Simulation summary

We ran DD-RSH-CAM on a Ti interstitial defect (Ti_i) in zincblende zinc(II) selenide (F-43m) (remark: further charges may be stable) and found that its triple donor level (3+/2+) below E_c is 2.65 eV and its double donor level (2+/1+) above E_v is 2.30 eV.
We ran r²SCAN+rVV10 on C11H8Br3HgN3O (C2/m) and found that its electric field gradient (EFG) V_zz at oxygen nuclei is -15.4 ×10²¹ V/m², its O quadrupolar coupling magnitude is 9.54 MHz and its highest zero-field quadrupole resonance frequency of the O nuclei is 2.86 MHz.
When electrons in Ca5As3F (I4/mcm) is calculated with HSE06 + spin-orbit coupling, the largest ratio of power factor to scattering time at 300 K with a thermopower of at least 100 μV/K in magnitude is 9.9 ×10¹⁰ W/(m K² s).
We ran r2SCAN meta-GGA on Gd2Te4O11 (C2/c) and found that its electric field gradient (EFG) V_zz at gadolinium nuclei is -7.06 ×10²¹ V/m², its gadolinium electric field gradient (EFG) asymmetry parameter is 0.97, its Gd quadrupolar coupling magnitude is 217 MHz and its highest zero-field quadrupole resonance frequency of the Gd nuclei is 124 MHz.
We ran PET-MAD, harmonic, on a structure that the potential relaxed and DFT didn't on Rh2PdSi3 (Pnma) and found that its frequency of the softest zone-centre optic mode with a machine-learning interatomic potential (negative when imaginary) is 91 cm^-1, its ML-potential frequency of the top Gamma-point phonon excluding the LO shift is 428 cm^-1, its MLIP-predicted frequency of the softest cell-doubling mode (negative for an unstable mode) is 54 cm^-1, its wavenumber of the largest imaginary mode from a machine-learned force field (written as negative, 0 if absent) is 0 cm^-1, its maximum phonon frequency (machine-learning potential) is 428 cm^-1 and its first moment of the normalised phonon DOS from a machine-learned potential is 232 cm^-1.
When LaZrSn (I4/mmm) is calculated with r2SCAN meta-GGA, the size of the spin moment per lanthanum atom with spin-orbit interaction included is 0.29 Bohr magnetons, the size of the spin moment per zirconium atom with spin-orbit interaction included is 0.70 Bohr magnetons and the net spin moment μ_S from a spin-orbit calculation is 1.83 μB per formula unit.
We ran r²SCAN with HSE06 band edges on substitutional F on the Se site (F_Se) in SrCuSbOSe2 (P21/m) (Wyckoff 2e, fractional coordinates (0.58, 0.25, 0.71), defect formation energy minimized over allowed chemical potentials) and found that its formation energy in the +1 charge state with the Fermi level at the valence band maximum is 0.77 eV, its formation energy in the 0 charge state with the Fermi level at the valence band maximum is 1.92 eV, its formation energy in the -1 charge state with the Fermi level at the valence band maximum is 2.85 eV, its formation energy in the -2 charge state with the Fermi level at the valence band maximum is 4.54 eV and its formation energy in the -3 charge state with the Fermi level at the valence band maximum is 6.31 eV.
We ran r2SCAN meta-GGA on CaLaAg2 (P4/mmm) and found that its electric field gradient (EFG) V_zz at calcium nuclei is 0.37 ×10²¹ V/m², its calcium electric field gradient (EFG) asymmetry parameter is 0.00, its Ca quadrupolar coupling magnitude is 0.361 MHz, its highest zero-field quadrupole resonance frequency of the Ca nuclei is 0.077 MHz, its electric field gradient (EFG) V_zz at lanthanum nuclei is 6.90 ×10²¹ V/m² and its lanthanum electric field gradient (EFG) asymmetry parameter is 0.00.